Simulation summary

With r2SCAN+rVV10, we obtain for AgBSe2 [P2_1, monoclinic] a unit cell volume (8 atoms) of 171.0 Å³.
Calculations on Si2GeSn [R3m] with GFN1-xTB (tight binding) yield a unit cell volume (hexagonal axes) of 294.9 Å³, a number of formula units Z of 3 and a volume per atom of 24.58 Å³.